Simulation summary

## HfRe (space group Pm-3m)
r2SCAN meta-GGA results
unit cell volume (Z = 1): 34.70 Å³